Calculated properties

YScC in P3m1 by r2SCAN+rVV10 → yttrium electric field gradient (EFG) asymmetry parameter 0.00, scandium electric field gradient (EFG) asymmetry parameter 0.00